| Crystal | Symmetry | System | Functional | Result |
|---|---|---|---|---|
| ordered Zn0.5Cd0.5Te | P-4m2 | - | DFT-LDA | mean electron mass 0.06 m_e |
| diamond cubic silicon | Fd-3m | substitutional carbon next to oxygen at an interstitial site (C(Si)–O(i)) | hybrid DFT (HSE06) | binding energy (positive if they attract) (Fermi level at the valence band's top) 0.56 eV; binding energy (positive if they attract) (Fermi level at mid-gap) 0.56 eV; binding energy (positive if they attract) (Fermi level at the conduction band's bottom) 0.56 eV; binding energy (positive if they attract) (between neutral defects) 0.56 eV |